Calculated properties

Within r2SCAN, Zr3Ti2Ni3 in P63/mcm is found to have a unit cell volume (Z = 2) of 264.8 Å³.
InH2F in P4/mmm was studied in LDA, where its unit cell volume equals 59.80 Å³ and its number of formula units Z equals 1.
Within HSE06, K2NaLaF6 in I4/m is found to have a unit-cell volume of 363.2 Å³, a number of atoms in the cell of 20 and a volume per atom of 18.16 Å³.
NbS3 (niobium trisulphide) in P21/m was studied in r²SCAN+rVV10, where its cell volume V equals 149.0 Å³, its number of atoms in the cell equals 8 and its volume per atom equals 18.63 Å³.